Calculations on Pm-3m NdCd(100) on P63mc GaN(11-20) with r2SCAN+rVV10 yield a shortest interfacial contact distance of 2.27 Å and an interface dipole of -1.91 eV.

Calculations on ScPd₂Zn₃ [#191] with PBEsol yield an a of 5.042 Å, a c-axis lattice parameter of 4.286 Å, a ρ of 7.987 g/cc and an average nearest-neighbor distance ⟨d_NN⟩ of 2.609 Å.

Calculations on CdVF₆ [#2] with HSE06 yield a theoretical energy gap of 3.2 eV.

With r2SCAN, we obtain for Zr5FeBi3 [P-62m] a shortest Fe–Fe bond length of 2.65 Å, a Zr–Fe nearest-neighbor distance of 2.68 Å, a shortest Zr–Zr bond length of 2.91 Å and a Zr–Bi nearest-neighbor distance of 2.98 Å.

Calculations on NiAsSe [P213] with r2SCAN yield a Ni–As nearest-neighbor distance of 2.41 Å and an As–Se nearest-neighbor distance of 2.45 Å.

Calculations on InGa₂NpCl₆ [#146] with r2SCAN+rVV10 yield a theoretical energy gap of 1.9 eV.

Calculations on K₆TcF₁₂ [#2] with HSE06 yield a theoretical direct gap E_g^dir of 1.49 eV.

Calculations on hexagonal elpasolite Cs₂NaAlF₆ [#166] with r2SCAN yield an Al–F nearest-neighbor distance of 1.82 Å, a Na–F nearest-neighbor distance of 2.29 Å and a Cs–F nearest-neighbor distance of 3.07 Å.

With HSE06, we obtain for La₄CoMn₃O₁₂ [#2] a max abs(m) in Mn atomic spheres of 3.34 μ_B and a max abs(m) in Co atomic spheres of 2.57 μ_B.

With r2SCAN, we obtain for SrAgF₄ [#140] (remark: the magnetic order is undecided) a maximum local magnetic moment of 0.58 μ_B, a μ_0M_s of 0.13 T and an energy of the lowest non-ferromagnetic order relative to the ferromagnetic state of -3 meV per magnetic atom.

Calculations on a SrSn₂As₂(0001) (R3̄m)/YSi₂(101̄1) (P6/mmm) stack with r2SCAN+rVV10 yield a work per unit area to separate the interface into two free surfaces of 0.682 J/m², a shortest interfacial contact distance of 2.88 Å and a Φ(SrSn₂As₂) − Φ(YSi₂) of -0.265 eV.

With LDA, we obtain for the (010) facet of Au₈CuGe₂ [#12] (10.6 Å thin film) (remark: doubtful: it includes the strain energy of another functional's geometry) a surface energy γ of 1.4 J/m².

Calculations on O vacancy in α-Bi2O3 [P21/c] (site 4e at 0.28 0.2 0.21) with r2SCAN with HSE06 band edges (remark: further charges may be stable) yield a PL FWHM (300 K, hole capture, initial charge 0) of 0.49 eV.

Calculations on Ti₂NbNi₂ [#127] with r2SCAN yield a reflectivity for light of wavelength 450 nm of 56 %, a reflectivity for light of wavelength 550 nm of 56 %, a reflectivity for light of wavelength 633 nm of 59 % and a reflectivity for light of wavelength 650 nm of 58 %.

Calculations on Rb3BiNp2Te6 [C2/m] with r2SCAN+rVV10 yield a 5f orbital population per Np atom (occupied states) of 4.2, an occupied Np 5f band center relative to the valence band maximum of -0.49 eV, a 5s orbital population per Te atom (occupied states) of 1.7, an occupied Te 5s band center relative to the valence band maximum of -10.43 eV, a 5p orbital population per Te atom (occupied states) of 4.7 and an occupied Te 5p band center relative to the valence band maximum of -2.00 eV.

Calculations on In₃IBr₂ [#139] with r2SCAN+rVV10 yield a cell volume per atom of 37 Å³/atom.

With HSE06, we obtain for an oxygen–hafnium divacancy (Va_O–Va_Hf) in ordered Hf₀.₅Zr₀.₅O₂ [#7] (ordered arrangement of the alloy atoms) (remark: v_Hf–v_O(-4) may not be converged; v_Hf–v_O(-6) may not be converged) a trap level E_t − E_v (4-/6-) of 5.53 eV and a trap depth E_c − E_t (4-/6-) of 0.05 eV.

Calculations on Li₄(OH)₃Br [#11] with r2SCAN yield a bulk modulus of 22 GPa.

Calculations on holes in CuAlGeSe4 [I-4] with r2SCAN with spin–orbit coupling (remark: The undoped crystal's own electrons and holes change the coefficient by 10 μV/K or more up to 10¹⁸ per cm³ at 900 K, and the second set's often at heavier doping and lower temperature too. Those values hang on the gap, and on giving electrons and holes the same relaxation time. r2SCAN usually makes a gap too narrow. HSE06 gives these bands a gap of 1.95 eV) yield a thermopower at 900 K for a doping level of 1e+18 cm⁻³ of 763 uV/K, a thermopower at 900 K for a doping level of 1e+19 cm⁻³ of 600 uV/K, a thermopower at 900 K for a doping level of 1e+20 cm⁻³ of 403 uV/K and a thermopower at 900 K for a doping level of 1e+21 cm⁻³ of 211 uV/K.

Calculations on the (112) facet of Zr₆RuOs₂ [#140] with r2SCAN yield a surface energy γ of 2.0 J/m².

With r2SCAN+rVV10 shifted to the HSE06 gap, we obtain for RhGeS₃ [#12] a theoretical optical absorption onset relative to E_g of 0.12 eV and an ideal solar cell efficiency η (thickness L = 0.5 μm, direct absorption) of 28.8 %.

Calculations on SrZnAs2O7 [P21/c] (at 600 K) with r2SCAN yield a force from third-order IFCs as % of that from second-order IFCs at classical thermal displacements of 22, a four-phonon scattering as a percentage of all scattering of heat-carrying phonons of 13 and an off-diagonal contribution to lattice thermal conductivity in percent of 40.

Calculations on SrCaCu₂F₈ [#82] with r2SCAN yield a density of states effective mass for electrons of 23 m0, a N_C (300 K) of 2.8e+21 per cm³, an energy distance to the next-lowest conduction band with the same spin orientation of 3.20 eV, a separation between E_c↑ and E_c↓ of 0.06 eV, an effective hole mass of 34 m0 and a valence-band density-of-states effective mass of 21 m0.

With r2SCAN+U, we obtain for TlCrP₂O₇ [#14] a square root of the a-axis mean-square displacement of Tl at 298 K of 0.133 Å, an rms displacement of Tl along the b axis at 298 K of 0.139 Å, an rms displacement of Tl along c at 298 K of 0.132 Å, a square root of the a-axis mean-square displacement of Cr at 298 K of 0.066 Å, an rms displacement of Cr along the b axis at 298 K of 0.061 Å and an rms displacement of Cr along c at 298 K of 0.065 Å.